{"compound": "SrMnPuO6", "space_group": "P-31c", "method": "r²SCAN+U", "energy above hull (E_hull) [meV atom⁻¹]": 79, "calculated density [g/cc]": 6.22}
{"compound": "Rb2Cu3(SeO3)4", "space_group": "P-1", "method": "r²SCAN+U", "energy above hull (E_hull) [meV atom⁻¹]": 0.0, "calculated density [g/cc]": 4.39}
{"compound": "RbNpVBr6", "space_group": "P-31c", "method": "r²SCAN+U+rVV10", "energy above hull (E_hull) [meV atom⁻¹]": 69, "calculated density [g/cc]": 4.34, "spin-orbit-corrected formation energy per atom [eV atom⁻¹]": -1.637}
{"compound": "Y7FeBr12", "space_group": "P-1", "method": "r²SCAN+rVV10", "energy above hull (E_hull) [meV atom⁻¹]": 0.0, "cohesion energy [eV atom⁻¹]": 4.41, "calculated density [g/cc]": 4.50}
{"compound": "MnP2S6", "space_group": "C2/c", "method": "r²SCAN", "energy above hull (E_hull) [meV atom⁻¹]": 63, "cohesion energy [eV atom⁻¹]": 3.48, "calculated density [g/cc]": 2.51}
{"compound": "AgCuSc2O4", "space_group": "P-6m2", "method": "r²SCAN", "energy above hull (E_hull) [meV atom⁻¹]": 59, "cohesion energy [eV atom⁻¹]": 5.82, "calculated density [g/cc]": 5.10}
{"compound": "Cd3UO6", "space_group": "R-3", "method": "r²SCAN", "energy above hull (E_hull) [meV atom⁻¹]": 17, "cohesion energy [eV atom⁻¹]": 4.65, "calculated density [g/cc]": 7.68, "spin-orbit-corrected formation energy per atom [eV atom⁻¹]": -2.105}
{"compound": "RbKNiBr4", "space_group": "P21/m", "method": "r²SCAN+U+rVV10", "energy above hull (E_hull) [meV atom⁻¹]": 52, "calculated density [g/cc]": 3.67}
{"compound": "Ba2LaCu2CoO7", "space_group": "Pmmm", "method": "r²SCAN+U", "energy above hull (E_hull) [meV atom⁻¹]": 21, "calculated density [g/cc]": 6.55}
{"compound": "Na2BiAtO6", "space_group": "P21/c", "method": "r²SCAN", "energy above hull (E_hull) [meV atom⁻¹]": 29, "calculated density [g/cc]": 6.98, "spin-orbit-corrected formation energy per atom [eV atom⁻¹]": -0.954}
{"compound": "H", "space_group": "Pa-3", "method": "r²SCAN+rVV10", "energy above hull (E_hull) [meV atom⁻¹]": 0.0, "cohesion energy [eV atom⁻¹]": 2.34, "calculated density [g/cc]": 0.14, "experimental value": "H2 (solid, P63/mmc): cohesive energy 2.25 eV per atom (heat of atomization at melting point), density 86.48 kg/m³, or 0.08648 g/cm³ (13.803 K, para-hydrogen, at triple point)"}
{"compound": "AgAl5Po8", "space_group": "C2", "method": "r²SCAN+rVV10", "energy above hull (E_hull) [meV atom⁻¹]": 13, "cohesion energy [eV atom⁻¹]": 3.19, "calculated density [g/cc]": 6.70, "spin-orbit-corrected formation energy per atom [eV atom⁻¹]": -0.125}